Computed values

Within DFT (r2SCAN), Mo2BiCsO8 (No. 49) (remark: or more) is found to have an electron mass in the heaviest direction of 50 mₑ and a hole mass in the heaviest direction of 50 mₑ.
Within r2SCAN+rVV10, ordered Hf0.5Zr0.5Se0.5S2.5 (No. 6) (remark: or more) is found to have an electron mass in the heaviest direction of 50 mₑ and a hole mass in the heaviest direction of 50 mₑ.
Within r2SCAN+D4, ZrNI (R-3m) (remark: or more) is found to have an electron mass in the heaviest direction of 50 mₑ.
GeBr·H2O (Cm) was studied in r2SCAN+rVV10 (remark: or more), where its electron mass in the heaviest direction equals 50 mₑ and its hole mass in the heaviest direction equals 50 mₑ.
GaBO2Te (No. 5) was studied in DFT (r2SCAN) (remark: or more), where its electron mass in the heaviest direction equals 50 mₑ.
CdLi5O3 (No. 10) was studied in a calculation of effective masses (r2SCAN on HSE06's structure, without spin-orbit coupling) (remark: or more), where its electron mass in the heaviest direction equals 50 mₑ.
FeOCl-type ZrNBr was studied in r2SCAN+rVV10 (remark: or more), where its electron mass in the heaviest direction equals 50 mₑ.
CsBa2Ta3O10 (P4/mmm) was studied in a calculation of effective masses (r2SCAN on HSE06's structure, without spin-orbit coupling) (remark: or more), where its electron mass in the heaviest direction equals 50 mₑ and its hole mass in the heaviest direction equals 50 mₑ.